DFT results

HSE06 predicts that cubic BaSrYBiO6 [F-43m] has a calculated energy band gap of 4.0 eV.
LDA (VWN) predicts that monoclinic Ru2Co3 [C2/m] has a calculated energy band gap of 0.0 eV.
HSE06 gives orthorhombic Li3InAs2 [Ibam] a calculated energy band gap of 0.9 eV.
GW (G₀W₀@PBEsol) predicts that CsCl-type cobalt monosilicide [Pm-3m] (uniaxial [001] strain of +1.6%) has a calculated energy band gap of 0.0 eV.